| compound | symmetry | functional | result |
|---|---|---|---|
| MgPt2Au | P2/m | r²SCAN | conventional cell volume (12 atoms) 191.2 Å³; volume per atom 15.93 Å³ |
| cubic MnRh2Al | Fm-3m, No. 225 | r²SCAN | conventional cell volume 216.9 Å³; number of atoms in the cell 16 |
| hexagonal RbZr2O2N | P63/mmc, No. 194 | r²SCAN | conventional cell volume (12 atoms) 169.3 Å³ |
| Bi2WO6 | Cmce | PET-OMat-S (machine-learned potential) | conventional cell volume 506.7 Å³; number of atoms in the cell 36 |
| hexagonal BaMgAg | P-6m2, No. 187 | r²SCAN | conventional cell volume (Z = 1) 100.0 Å³ |
| L10 CuPd | P4/mmm | PET-OMAD-S (machine-learned potential) | conventional cell volume 25.97 Å³; number of atoms in the cell 2 |
| monoclinic Ti6AuAl5 | P2/m, No. 10 | r²SCAN | conventional cell volume (12 atoms) 194.5 Å³; volume per atom 16.21 Å³ |
| CsInF4 | Cmcm | r²SCAN | conventional cell volume (24 atoms) 485.3 Å³ |